Simulation summary

formula, space group, case, theory, remark, result
AsLa3S3, P21/m, -1.6% uniaxial strain parallel to [001], HSE06, -, volume 28.8 Å³ per atom
AgBiLaO11Sb3, P23, -, r2SCAN, -, formation energy -1.75 eV per atom
In2Se5, Cc, -, r2SCAN, signs depend on the cell's orientation, second-harmonic coefficient (d11) -91.7 pm/V; second-harmonic coefficient (d13) 7.49 pm/V; second-harmonic coefficient (d33) 6.71 pm/V; second-harmonic coefficient (d31) 3.74 pm/V; second-harmonic coefficient (d32) 1.67 pm/V; second-harmonic coefficient (d12) 1.37 pm/V
CaGaPtSr, Amm2, -, r2SCAN, -, absorption of a small sphere in water (400 to 700 nm) 28 μm²/μm³; absorption of a small sphere in water (700 to 1350 nm) 8.7 μm²/μm³